Computed values

With r²SCAN with spin–orbit coupling, we obtain for holes in Ag5(PO4)Se (P4/nmm) (remark: The undoped crystal's own electrons and holes change the coefficient by 10 μV/K or more up to 10¹⁸ per cm³ at 600 K and up to 10¹⁹ at 900 K, and the second set's often at heavier doping and lower temperature too. Those values hang on the gap, and on giving electrons and holes the same relaxation time. r2SCAN usually makes a gap too narrow. HSE06 gives these bands a gap of 1.34 eV) a Seebeck coefficient at 600 K (doping 1e+18 per cm³) of 611 μV/K, a Seebeck coefficient at 600 K (doping 1e+19 per cm³) of 470 μV/K, a Seebeck coefficient at 600 K (doping 1e+20 per cm³) of 277 μV/K and a Seebeck coefficient at 600 K (doping 1e+21 per cm³) of 110 μV/K.
With r²SCAN with spin–orbit coupling, we obtain for electron transport in AlLiP$_{2}$S$_{6}$ (No. 15) a Seebeck coefficient at 600 K (doping 1e+18 per cm³) of -684 μV/K, a Seebeck coefficient at 600 K (doping 1e+19 per cm³) of -486 μV/K, a Seebeck coefficient at 600 K (doping 1e+20 per cm³) of -288 μV/K and a Seebeck coefficient at 600 K (doping 1e+21 per cm³) of -95 μV/K.
Calculations on electrons in La11Y5O24 (C2) with r²SCAN with spin–orbit coupling yield a Seebeck coefficient at 600 K (doping 1e+18 per cm³) of -531 μV/K, a Seebeck coefficient at 600 K (doping 1e+19 per cm³) of -334 μV/K, a Seebeck coefficient at 600 K (doping 1e+20 per cm³) of -153 μV/K and a Seebeck coefficient at 600 K (doping 1e+21 per cm³) of -31 μV/K.
Calculations on holes in BaTeS2 (Imm2) with r²SCAN with spin–orbit coupling (remark: The undoped crystal's own electrons and holes change the coefficient by 10 μV/K or more up to 10¹⁸ per cm³ at 900 K, and the second set's often at heavier doping and lower temperature too. Those values hang on the gap, and on giving electrons and holes the same relaxation time. r2SCAN usually makes a gap too narrow. HSE06 gives these bands a gap of 1.64 eV) yield a Seebeck coefficient at 600 K (doping 1e+18 per cm³) of 559 μV/K, a Seebeck coefficient at 600 K (doping 1e+19 per cm³) of 362 μV/K, a Seebeck coefficient at 600 K (doping 1e+20 per cm³) of 184 μV/K and a Seebeck coefficient at 600 K (doping 1e+21 per cm³) of 79 μV/K.
With r²SCAN with spin–orbit coupling, we obtain for electron transport in Sc$_{2}$C$_{3}$O$_{9}$ (No. 199) (remark: The electrons are so heavy that they may hop rather than move in bands, which the calculation assumes) a Seebeck coefficient at 600 K (doping 1e+18 per cm³) of -869 μV/K, a Seebeck coefficient at 600 K (doping 1e+19 per cm³) of -671 μV/K, a Seebeck coefficient at 600 K (doping 1e+20 per cm³) of -472 μV/K and a Seebeck coefficient at 600 K (doping 1e+21 per cm³) of -274 μV/K.
With HSE06 with spin–orbit coupling, we obtain for holes in RhSbS (P213) a Seebeck coefficient at 600 K (doping 1e+18 per cm³) of 640 μV/K, a Seebeck coefficient at 600 K (doping 1e+19 per cm³) of 443 μV/K, a Seebeck coefficient at 600 K (doping 1e+20 per cm³) of 253 μV/K and a Seebeck coefficient at 600 K (doping 1e+21 per cm³) of 101 μV/K.
With HSE06 with spin–orbit coupling, we obtain for holes in ZrTe5 (Cmcm) a Seebeck coefficient at 600 K (doping 1e+18 per cm³) of -71 μV/K and a Seebeck coefficient at 600 K (doping 1e+20 per cm³) of 142 μV/K.
With r²SCAN with spin–orbit coupling, we obtain for hole carriers in Ni$_{2}$WC$_{8}$N$_{8}$ (No. 140) (remark: The undoped crystal's own electrons and holes change the coefficient by 10 μV/K or more up to 10¹⁸ per cm³ at 900 K, and the second set's often at heavier doping and lower temperature too. Those values hang on the gap, and on giving electrons and holes the same relaxation time. r2SCAN usually makes a gap too narrow) a Seebeck coefficient at 600 K (doping 1e+18 per cm³) of 628 μV/K, a Seebeck coefficient at 600 K (doping 1e+19 per cm³) of 429 μV/K and a Seebeck coefficient at 600 K (doping 1e+20 per cm³) of 233 μV/K.
Calculations on electrons in Cs2Ni3S4 (P63/mmc) with r²SCAN with spin–orbit coupling (remark: The undoped crystal's own electrons and holes change the coefficient by 10 μV/K or more up to 10¹⁸ per cm³ at 900 K, and the second set's often at heavier doping and lower temperature too. Those values hang on the gap, and on giving electrons and holes the same relaxation time. r2SCAN usually makes a gap too narrow) yield a Seebeck coefficient at 600 K (doping 1e+18 per cm³) of -752 μV/K, a Seebeck coefficient at 600 K (doping 1e+19 per cm³) of -554 μV/K, a Seebeck coefficient at 600 K (doping 1e+20 per cm³) of -356 μV/K and a Seebeck coefficient at 600 K (doping 1e+21 per cm³) of -158 μV/K.
Calculations on electron transport in weberite-type TaLa$_{3}$O$_{7}$ (No. 63) with HSE06 with spin–orbit coupling yield a Seebeck coefficient at 600 K (doping 1e+18 per cm³) of -734 μV/K, a Seebeck coefficient at 600 K (doping 1e+19 per cm³) of -536 μV/K, a Seebeck coefficient at 600 K (doping 1e+20 per cm³) of -337 μV/K and a Seebeck coefficient at 600 K (doping 1e+21 per cm³) of -134 μV/K.
With HSE06 with spin–orbit coupling, we obtain for holes in C6H6AgBF4N4 (Pc) a Seebeck coefficient at 600 K (doping 1e+18 per cm³) of 681 μV/K, a Seebeck coefficient at 600 K (doping 1e+19 per cm³) of 482 μV/K, a Seebeck coefficient at 600 K (doping 1e+20 per cm³) of 285 μV/K and a Seebeck coefficient at 600 K (doping 1e+21 per cm³) of 101 μV/K.
With HSE06 with spin–orbit coupling, we obtain for hole carriers in Zn$_{2}$HgMg$_{2}$Se$_{5}$ (No. 119) a Seebeck coefficient at 600 K (doping 1e+18 per cm³) of 633 μV/K, a Seebeck coefficient at 600 K (doping 1e+19 per cm³) of 436 μV/K, a Seebeck coefficient at 600 K (doping 1e+20 per cm³) of 248 μV/K and a Seebeck coefficient at 600 K (doping 1e+21 per cm³) of 86 μV/K.
Calculations on hole carriers in Ge$_{2}$SeS (No. 160) with r²SCAN with spin–orbit coupling (remark: The undoped crystal's own electrons and holes change the coefficient by 10 μV/K or more up to 10¹⁹ per cm³ at 600 K and up to 10²⁰ at 900 K, and the second set's often at heavier doping and lower temperature too. Those values, of which some even have their sign reversed, hang on the gap, and on giving electrons and holes the same relaxation time. r2SCAN usually makes a gap too narrow. HSE06 gives these bands a gap of 0.64 eV) yield a Seebeck coefficient at 600 K (doping 1e+18 per cm³) of 21 μV/K, a Seebeck coefficient at 600 K (doping 1e+19 per cm³) of 305 μV/K, a Seebeck coefficient at 600 K (doping 1e+20 per cm³) of 160 μV/K and a Seebeck coefficient at 600 K (doping 1e+21 per cm³) of 41 μV/K.
With r²SCAN with spin–orbit coupling, we obtain for hole carriers in In$_{2}$YbSe$_{4}$ (No. 66) (remark: The undoped crystal's own electrons and holes change the coefficient by 10 μV/K or more up to 10²¹ per cm³ at 300 K, up to 10²¹ at 600 K and up to 10²¹ at 900 K, and the second set's often at heavier doping and lower temperature too. Those values, of which some even have their sign reversed, hang on the overlap, and on giving electrons and holes the same relaxation time. r2SCAN can close a real gap. HSE06 gives these bands a gap of 0.88 eV; The holes are so heavy that they may hop rather than move in bands, which the calculation assumes) a Seebeck coefficient at 600 K (doping 1e+18 per cm³) of -76 μV/K, a Seebeck coefficient at 600 K (doping 1e+19 per cm³) of -76 μV/K, a Seebeck coefficient at 600 K (doping 1e+20 per cm³) of -78 μV/K and a Seebeck coefficient at 600 K (doping 1e+21 per cm³) of -92 μV/K.